formula	symmetry	method	electronic dielectric constant
Rb2SiF6	Fm-3m	r2SCAN meta-GGA	1.92